formula  space group  system  functional  perpendicular strain ε_⊥ along the (001) normal [%]
TaGa3  I4/mmm  -1.2% biaxial strain in the (001) plane  PBEsol  0.578